Simulation summary

We ran hybrid DFT (HSE06) on Zr_Hf⁰ in Hf3N8TiZr3 [No. 166] (30-site supercell) and found that its density of states within about 0.4 eV of the Fermi level is 0.179 states/eV per atom.

When AsPRb2Zn2 [No. 187] (1:1 superlattice) is calculated with hybrid DFT (HSE06), the hole mass (harmonic mean over directions) is 0.183 m_e.

We ran DFT (r2SCAN) on Ni8Si3Y [No. 15] and found that its mean Bader basin volume (Y) is 13.8 Å³, its mean Bader basin volume (Ni) is 11.8 Å³ and its mean Bader basin volume (Si) is 11.8 Å³.

When Te4O9(0001) covered by RuAl(100) is calculated with r²SCAN+rVV10 with HSE06 band edges (remark: this method failed a lab check: a barrier's change between two metals on one substrate), the electron barrier is 1.53 eV and the hole barrier is 2.09 eV.

When the CuInSe2(110)/MgGeAs2(110) heterointerface is calculated with hybrid DFT (HSE06) (remark: not checked against measurements), the valence offset (film less substrate) is 0.02 eV and the conduction offset (film less substrate) is -0.77 eV.

We ran PBEsol+DMFT on MnNNi2Sn [No. 123] and found that its calculated band gap is 0.0 eV.

When the (100) surface of As2O7Ti [No. 15] is calculated with r²SCAN+rVV10, the surface energy is 0.9 J/m².

When a randomly substituted solid solution of GaN1−xSbx (x = 0.021) [No. 186] is calculated with hybrid DFT (HSE06), the calculated band gap is 2.2 eV.